| Formula | Symmetry | Case | Theory | Remark | Result |
|---|---|---|---|---|---|
| Zr6C | P-31m | - | AM05 | - | electronic DOS in a window of about ±0.4 eV centered on the Fermi energy 1.052 states/eV per atom |
| BiRh4Sr2Sb3 | C222 | neutral vacancy on the Sb sublattice (VSb) (5-fold site), 30-atom simulation cell | HSE06 | - | electronic DOS in a window of about ±0.4 eV centered on the Fermi energy 0.459 states/eV per atom |
| Hf8In3GaC4 | Imm2 | - | r2SCAN | - | electronic DOS in a window of about ±0.4 eV centered on the Fermi energy 0.261 states/eV per atom; mixing enthalpy with respect to P63/mmc Hf2GaC and P63/mmc Hf2InC 6.751 meV per atom |
| TaPd2Cu | Fmmm | on the lattice of VPd2Cu | PBEsol | doubtful: it relaxed to a cell whose proportions differ from the given one's by over 8% | electronic DOS in a window of about ±0.4 eV centered on the Fermi energy 0.501 states/eV per atom |